Simulation summary

Within PET-OMat, harmonic, on a structure that the potential relaxed and DFT didn't, Ti8Si (space group P-3m1) is found to have a ratio of the lowest phonon gap's upper edge to its lower (1 if there is no gap) by a learned potential of 1, a zero-point energy by a learned potential of 36.5 meV per atom and a vibrational entropy at 298 K by a learned potential of 259.2 J/(mol K).
Within PBEsol+DMFT, W<sub>3</sub>MoSi<sub>2</sub>C<sub>6</sub> (space group P3m1) is found to have an electronic heat capacity coefficient γ of 13.49 mJ/(mol K²).
Within DFT-r2SCAN, Ta3Nb8 (space group C2/m) is found to have an energy above hull of 3 meV/atom, a cohesive energy of 6.85 eV/atom, a states at Fermi level of 1.35 per eV per atom, an unenhanced Sommerfeld coefficient of 35.0 mJ/(mol K²), a density of 10.77 g/cm³ and a formation energy with spin-orbit coupling of -0.003 eV/atom.
Pb<sub>2</sub>MgIrO<sub>6</sub> (space group P2<sub>1</sub>/c) was studied in DFT-r2SCAN, where its energy above hull equals 45 meV/atom, its cohesive energy equals 4.59 eV/atom, its states at Fermi level equals 0.06 per eV per atom, its unenhanced Sommerfeld coefficient equals 1.4 mJ/(mol K²), its density equals 9.68 g/cm³ and its formation energy with spin-orbit coupling equals -1.377 eV/atom.
Zr<sub>2</sub>Fe<sub>3</sub>Ir (space group R-3m) was studied in DFT-r2SCAN, where its energy above hull equals 0.0 meV/atom, its cohesive energy equals 5.85 eV/atom, its states at Fermi level equals 0.68 per eV per atom, its unenhanced Sommerfeld coefficient equals 9.66 mJ/(mol K²), its density equals 9.67 g/cm³ and its formation energy with spin-orbit coupling equals -0.436 eV/atom.
Within DFT-r2SCAN, V<sub>3</sub>P<sub>2</sub> (space group P4/m) is found to have an energy above hull of 0.0 meV/atom, a cohesive energy of 5.08 eV/atom, a states at Fermi level of 0.43 per eV per atom, an unenhanced Sommerfeld coefficient of 5.05 mJ/(mol K²) and a density of 5.43 g/cm³.
α-boron (B) (space group R-3m) (at 5 GPa) was studied in DFT-r2SCAN, where its entropy at 298.15 K equals 4.975 J/(mol K). Experiment gives B (phase not stated) at ambient pressure a standard entropy of 5.9 J/(mol K) (298.15 K, crystalline).
HfTiN (space group P2/m) was studied in PBEsol+DMFT, where its electronic heat capacity coefficient γ equals 5.805 mJ/(mol K²).